Simulation summary

BiCoO(PO4) in P2_1/c
functional: r2SCAN+U
6s-projected electron count per Bi site in the occupied bands: 1.8
centroid of the occupied Bi 6s PDOS (E_VBM = 0): -8.36 eV
6p-projected electron count per Bi site in the occupied bands: 1.3
centroid of the occupied Bi 6p PDOS (E_VBM = 0): -3.97 eV
3d-projected electron count per Co site in the occupied bands: 7.2
centroid of the occupied Co 3d PDOS (E_VBM = 0): -2.26 eV

Li3Ni2RuO6 in Fddd
functional: r2SCAN+U
max. atomic moment: 1.65 μ_B
saturation magnetisation μ_0M_s: 0.00 T
FM stabilisation energy against the most favourable competing order: -50 meV per magnetic atom

Fm-3m Pt(100) on I4/mmm Gd2BiO2(001), fit 3
functional: r2SCAN+rVV10
ideal work of separation: 4.08 J/m²
minimum interfacial distance: 2.77 Å
work function of Pt minus that of Gd2BiO2: 1.82 eV

SrPuO2I in P2_1/m
functional: r2SCAN+rVV10
hull distance: 30 meV/atom
energy of cohesion: 5.46 eV per atom
theoretical density: 6.72 g/cc
formation energy with SOC: -2.883 eV per atom

ordered Zn0.75Hg0.25Se in Pmm2
functional: Stillinger-Weber (force field)
bulk modulus B0: 63 GPa

CaSn2O4 in Imma, p-type carriers
functional: HSE06 + SOC
thermoelectric power at 900 K and a carrier density of 1e+18 cm⁻³: 698 μV/K
thermoelectric power at 900 K and a carrier density of 1e+19 cm⁻³: 500 μV/K
thermoelectric power at 900 K and a carrier density of 1e+20 cm⁻³: 305 μV/K
thermoelectric power at 900 K and a carrier density of 1e+21 cm⁻³: 127 μV/K

SrZnC2O6 in R-3
functional: HSE06+BSE
ground-state direct-exciton binding energy: 2.254 eV
excitation energy of the lowest-lying bright excitonic state: 5.907 eV
BSE refractive index at 589 nm: 1.757

Tl3Fe2Cl9 in P-3m1
functional: r2SCAN+U+rVV10
Fe–Cl nearest-neighbor distance: 2.28 Å
Tl–Cl nearest-neighbor distance: 3.40 Å